Calculated properties

Crystal & Space group & Functional & Result \\
\hline
SrYON & #57 & r2SCAN & E_above_hull 128 meV per atom; atomization energy per atom 5.73 eV atom⁻¹; volumetric mass density 4.61 g cm⁻³ \\
AgHg2BS4 & #31 & r2SCAN & E_above_hull 29 meV per atom; atomization energy per atom 3.00 eV atom⁻¹; volumetric mass density 6.46 g cm⁻³; E_form (SOC) -0.284 eV atom⁻¹ \\
TlLa2CuSe4 & #63 & r²SCAN+rVV10 & E_above_hull 20 meV per atom; atomization energy per atom 4.80 eV atom⁻¹; volumetric mass density 6.32 g cm⁻³; E_form (SOC) -1.560 eV atom⁻¹ \\
TlAgPuTe3 & #63 & r²SCAN+rVV10 & E_above_hull 22 meV per atom; atomization energy per atom 3.51 eV atom⁻¹; volumetric mass density 8.30 g cm⁻³; E_form (SOC) -0.699 eV atom⁻¹ \\